formula & space group & case & functional & (0001) out-of-plane strain [%] \\
\hline
AlInS3 & No. 160 & +2.25% biaxial strain in the (0001) plane & r²SCAN+D3(BJ) & -2.097 \\
Ba2CoZnO2S2 & P3m1 & +3.6% biaxial strain in the (0001) plane & DFT-r2SCAN & -3.192 \\
AlAsGa6Sb6 & No. 160 & +2% biaxial strain in the (0001) plane & DFT-r2SCAN & -0.901 \\
Cd5SSe5Zn & No. 146 & -1% biaxial strain in the (0001) plane & DFT-HSE06 & 0.830 \\
MgS3Zn2 & No. 156 & -0.5% biaxial strain in the (0001) plane & DFT-r2SCAN & 0.334 \\
GeInTe3 & No. 162 & -0.5% biaxial strain in the (0001) plane & r²SCAN+rVV10 & 0.381 \\
InGa6As3Sb4 & R3m & -3% biaxial strain in the (0001) plane & DFT-r2SCAN & 1.456 \\
AlPd2Y & No. 194 & +2% biaxial strain in the (0001) plane & DFT-r2SCAN & -1.931 \\